Calculated properties

With r²SCAN+rVV10, we obtain for the Immm Rb2PtS2(011)/Fm-3m Ar(111) interface, lattice match 2 a W_sep of 0.151 J/m², a shortest film–substrate distance of 3.62 Å and an interface dipole of 0.104 eV.

Calculations on Sr2Zn2O2TeS (P3m1) with r²SCAN+SOC (remark: The undoped crystal's own electrons and holes change the coefficient by 10 μV/K or more up to 10¹⁸ per cm³ at 900 K, and the second set's often at heavier doping and lower temperature too. Those values hang on the gap, and on giving electrons and holes the same relaxation time. r2SCAN usually makes a gap too narrow. HSE06 gives these bands a gap of 1.30 eV) yield an electrical conductivity per relaxation time σ/τ of the undoped material at 600 K of 0.00093 ×10¹⁸ per Ω m s and an electrical conductivity per relaxation time σ/τ of the undoped material at 900 K of 0.024 ×10¹⁸ per Ω m s.

Calculations on BaSr2Hf6N9 (P-31m) with GGA-PBEsol yield a ρ_calc of 10.45 g cm⁻³, a formation energy with respect to competing phases of 23 meV/atom and an electronic DOS g(EF) of 0.21 per eV per atom.

With r²SCAN+rVV10, we obtain for TmWO3(PO4) (R-3m) a mean atomic volume of 15.0 Å^3/atom.

Calculations on Eu2CuN2 (I4/mmm) with r²SCAN yield a mean atomic volume of 16.1 Å^3/atom.

With r²SCAN+U, we obtain for YNiBO4 (P-3m1) a formation energy from the elements of -2.49 eV per atom.

With r²SCAN, we obtain for ScPd2ZnGa2 (P-3m1) a principal component of the electric field gradient at the gallium site of 8.19 ×10²¹ V/m², an EFG asymmetry (Ga) of 0.00, an abs(CQ) for Ga of 33.8 MHz and a highest Ga NQR frequency of 16.9 MHz.

With WC, we obtain for the (11-20) surface of MgHg3SeTe3 (R3m) (9.1 Å film) (remark: doubtful: it includes the strain energy of another functional's geometry) a surface energy σ of 0.25 J/m².